Imm2 Cu2SnTe3(010) on Pnma GeSe(001) by r2SCAN+rVV10 → minimum interfacial distance 2.36 Å, potential step due to the interface dipole -0.01 eV
Pm-3m YZn(100) on Fd-3m Ge(100) by r2SCAN+rVV10 → minimum interfacial distance 2.58 Å, potential step due to the interface dipole -1.45 eV
film of orthorhombic V₃B₄(001) on tetragonal SnO₂(110) by r2SCAN+rVV10 → minimum interfacial distance 1.81 Å, potential step due to the interface dipole -1.71 eV
film of hexagonal Mg(10-11) on tetragonal Tb₂O₂Te(102) by r2SCAN+rVV10 → minimum interfacial distance 1.99 Å, potential step due to the interface dipole 1.54 eV
film of tetragonal ZnGeP₂(110) on cubic PbTiO₃(110) by r2SCAN+rVV10 → minimum interfacial distance 1.83 Å, potential step due to the interface dipole 1.32 eV
film of rhombohedral Sb(01-15) on cubic RuS₂(100) by r2SCAN+rVV10 → minimum interfacial distance 2.62 Å, potential step due to the interface dipole -0.61 eV
film of face-centered cubic Al(111) on hexagonal MgTe(11-20) by r2SCAN+rVV10 → minimum interfacial distance 2.81 Å, potential step due to the interface dipole -0.435 eV
film of tetragonal MnIr(112) on tetragonal Si₃Ge(112) [diamond structure (110)] by r2SCAN+rVV10 → minimum interfacial distance 2.39 Å, potential step due to the interface dipole -0.56 eV